Calculations on C-type Y2O3 with HSE06 yield a unit cell volume of 1187 Å³ and a number of formula units Z of 16.

With r2SCAN, we obtain for anduoite (RuAs2) a unit cell volume of 101.2 Å³ and a number of atoms in the cell of 6.

Calculations on RhPt in Pmmn with vdW-DF-cx yield a unit cell volume (4 atoms) of 57.70 Å³.

Calculations on OsLa2C in P4/mbm with r2SCAN yield a unit cell volume (Z = 2) of 212.1 Å³ and a volume per atom of 26.51 Å³.

Calculations on KTlPb2S3 in C2/m with r2SCAN+rVV10 yield a unit cell volume of 872.8 Å³ and a number of atoms in the cell of 28.

Calculations on L12 InSc3 with LDA yield a unit cell volume of 84.69 Å³, a number of formula units Z of 1 and a volume per atom of 21.17 Å³.

Calculations on Cd2ZnMgSe4 in Cm with MACE-MPA-0 (machine-learned potential) yield a unit cell volume (16 atoms) of 443.3 Å³.

Calculations on ZnTe in P6222 with MACE-MPA-0+D3(BJ) (machine-learned potential) yield a unit cell volume (Z = 3) of 152.4 Å³.

Calculations on MnS in R-3m with r2SCAN+rVV10 yield a unit cell volume (hexagonal axes, Z = 6) of 251.3 Å³.

Calculations on Au3AlTh2 in P-6m2 with PBEsol yield a unit cell volume (6 atoms) of 131.6 Å³.

Calculations on AlGa3P4 in P-4m2 with PBEsol yield a unit cell volume of 161.5 Å³, a number of formula units Z of 1 and a volume per atom of 20.18 Å³.

Calculations on NbW3S7Se in Cm with GFN1-xTB (tight binding) yield a unit cell volume (24 atoms) of 408.5 Å³.